Simulation summary

## PtNi2 (space group C2/m), (100) face, film 15.4 angstroms in thickness
HSE results
remark: doubtful: the cells may be in different spin or electronic states, so their differences needn't come from the stated change
density of states within about 0.2 eV of the Fermi energy: 0.231 states/eV per atom
spin polarisation near the Fermi level: -10.21 %
maximum spin magnetic moment on a single atom: 1.312 μ_B

## K3LiAs2O7 (space group C222_1)
r²SCAN results
electric field gradient (EFG) V_zz at lithium nuclei: 0.066 ×10²¹ V/m²
asymmetry parameter η of the Li EFG tensor: 0.26
magnitude of the Li quadrupole coupling constant: 0.064 MHz
highest Li NQR frequency: 0.032 MHz
electric field gradient (EFG) V_zz at arsenic nuclei: 14.7 ×10²¹ V/m²
asymmetry parameter η of the As EFG tensor: 0.14

## La6RhP2S3 (space group C2/m)
r2SCAN+rVV10 results
mean energy of the filled phosphorus 3p states measured from the Fermi level: -2.51 eV
3p-projected electron count per S site in the occupied bands: 4.6
mean energy of the filled sulfur 3p states measured from the Fermi level: -4.32 eV

## Sc2Ni2In (space group P4/mbm)
r²SCAN results
mean Sc Bader volume: 11.0 Å³
mean Ni Bader volume: 18.9 Å³
mean In Bader volume: 24.5 Å³

## Hf2CoPd (space group C2/m)
r²SCAN results
maximum spin moment within an atomic sphere: 0.76 μ_B

## BiTiS3 (space group Pnma)
r2SCAN+rVV10 results
density of states at the Fermi level with spin-orbit coupling: 0.24 per eV per atom

## NbCoNiRh (space group Pmmm)
r²SCAN results
4d-projected electron count per Rh site in the occupied bands: 8.3
mean energy of the filled rhodium 4d states measured from the Fermi level: -3.56 eV

## Ba3Sr9Bi4Br12 (space group C2), (10-1) face
r²SCAN results
remark: perhaps lowered by a distortion
surface energy: 0.45 J/m^2

## Ca2Lu2Sn2O (space group I4/mmm)
r²SCAN results
electric field gradient (EFG) V_zz at calcium nuclei: 0.44 ×10²¹ V/m²
asymmetry parameter η of the Ca EFG tensor: 0.00
magnitude of the Ca quadrupole coupling constant: 0.433 MHz
highest Ca NQR frequency: 0.093 MHz
electric field gradient (EFG) V_zz at lutetium nuclei: -9.68 ×10²¹ V/m²
asymmetry parameter η of the Lu EFG tensor: 0.14

## Ca5Se4Te (space group I4/m)
GGA-PBEsol results
minimum optical phonon frequency ω_min at the Γ point (imaginary modes negative): 73.84 1/cm
orientationally averaged electronic relative permittivity ε_r,∞: 6.070
mean long-wavelength refractive index: 2.464
optical birefringence (extraordinary minus ordinary): -0.001

## LaZn3 (space group Pmmn)
HSE results
mean atomic volume: 21.4 A^3/atom

## LaPdGa (space group P-62m), (10-10) face, film 12.4 angstroms in thickness
r2SCAN+rVV10+SOC results
remark: doubtful: it includes the strain energy of another functional's geometry
surface energy: 1.33 J/m^2